Calculations on hcp Y (+1.5% biaxial strain in the (0001) plane) with AM05 yield a lowest zone-center optical phonon frequency (negative if imaginary) of 93.71 cm^-1.
With PBEsol, we obtain for cubic K2SiF6 (Fm-3m) (at 6 GPa) a lowest zone-center optical phonon frequency (negative if imaginary) of 119.1 cm^-1, an orientation-averaged phonon thermal conductivity at 300 K of 3.227 W m-1 K-1 and an orientation-averaged phonon thermal conductivity at 300 K for isotopically pure material of 3.241 W m-1 K-1.
Calculations on hexagonal ordered Mg0.5Zn0.5O (P-6m2) with rigid-ion Morse (force field) yield a lowest zone-center optical phonon frequency (negative if imaginary) of 221.3 cm^-1.
Calculations on monoclinic HfSSe (C2/m) (at 1.5 GPa) with r2SCAN+rVV10 yield a lowest zone-center optical phonon frequency (negative if imaginary) of 58.31 cm^-1.
Calculations on 2H-GeC (at 1.5 GPa) with PBEsol yield a lowest zone-center optical phonon frequency (negative if imaginary) of 149.8 cm^-1, an orientation-averaged phonon thermal conductivity at 300 K of 261.0 W m-1 K-1, a phonon thermal conductivity perpendicular to the c-axis at 300 K of 265.4 W m-1 K-1, a κL along the c axis at 300 K of 252.1 W m-1 K-1 and an orientation-averaged phonon thermal conductivity at 300 K for isotopically pure material of 871.3 W m-1 K-1.
Calculations on α-Sn (Fd-3m) (-1% biaxial strain in the (001) plane) with GFN1-xTB (tight binding) yield a lowest zone-center optical phonon frequency (negative if imaginary) of 214.1 cm^-1.
Calculations on tetragonal TcKS4 (I41/a) with PBEsol yield a lowest zone-center optical phonon frequency (negative if imaginary) of -33.13 cm^-1.
Calculations on half-Heusler PdScSb (F-43m) (at 6 GPa) with PBEsol yield a lowest zone-center optical phonon frequency (negative if imaginary) of 190.0 cm^-1, an orientation-averaged phonon thermal conductivity at 300 K of 20.04 W m-1 K-1 and an orientation-averaged phonon thermal conductivity at 300 K for isotopically pure material of 20.56 W m-1 K-1.
With PBEsol, we obtain for rhombohedral CuBa2O2Cl (R-3m) (+1% uniaxial strain along [0001]) a lowest zone-center optical phonon frequency (negative if imaginary) of 43.66 cm^-1, an orientation-averaged phonon thermal conductivity at 300 K of 3.013 W m-1 K-1, a phonon thermal conductivity perpendicular to the c-axis at 300 K of 3.288 W m-1 K-1, a κL along the c axis at 300 K of 2.461 W m-1 K-1 and an orientation-averaged phonon thermal conductivity at 300 K for isotopically pure material of 3.029 W m-1 K-1.
In experiments on unstrained AlAs (F-43m), the thermal conductivity is 0.8 W/(cm K) (300 K). In experiments on unstrained AlAs (zincblende, F-43m), the thermal conductivity is 0.8 W/(cm K) and the thermal conductivity is 0.91 W/(cm K) (300 K). Calculations on AlAs (-0.8% biaxial strain in the (111) plane) with PBEsol yield a lowest zone-center optical phonon frequency (negative if imaginary) of 357.6 cm^-1, an orientation-averaged phonon thermal conductivity at 300 K of 73.72 W m-1 K-1, a phonon thermal conductivity perpendicular to the c-axis at 300 K of 72.98 W m-1 K-1, a κL along the c axis at 300 K of 75.19 W m-1 K-1 and an orientation-averaged phonon thermal conductivity at 300 K for isotopically pure material of 73.72 W m-1 K-1.
With PET-OMat-S (machine-learned potential), we obtain for TaVC2 (P-6m2) a lowest zone-center optical phonon frequency (negative if imaginary) of 221.2 cm^-1.
With PET-OMAD-S (machine-learned potential), we obtain for tetragonal CuRuWTi (P4mm) a lowest zone-center optical phonon frequency (negative if imaginary) of 159.7 cm^-1.